RuIn2 in Fddd | r2SCAN, harmonic, at constant volume | harmonic heat capacity at 298 K by r2SCAN 72.0 J/(mol K)
YCoNi in Imma | PBEsol+DMFT at 600 K with a fixed double counting | magnetic ions' share of the states at the poorer edge of the gap by DMFT, taken as 0 if there is no gap or a wide band sets it 0.00 % | electronic heat capacity coefficient by DMFT 15.3 mJ/(mol K²)
Ir2TiAl in I4/mmm | r²SCAN | energy above hull 0.0 meV/atom | cohesive energy 6.71 eV/atom | states at Fermi level 0.22 per eV per atom | unenhanced Sommerfeld coefficient 2.08 mJ/(mol K²) | density 13.39 g/cm³ | formation energy with spin-orbit coupling -1.057 eV/atom
HfNiSb in Pmma | PBEsol+DMFT | electronic heat capacity coefficient γ 4.410 mJ/(mol K²)